With PET-OMAD-S (machine-learned potential), we obtain for monoclinic Sn$_3$Ge$_7$C$_2$ (Cm) (remark: doubtful: it relaxed to a cell whose proportions differ from the given one's by over 8%) a conventional cell volume of 489.3 Å³ and a number of formula units Z of 2.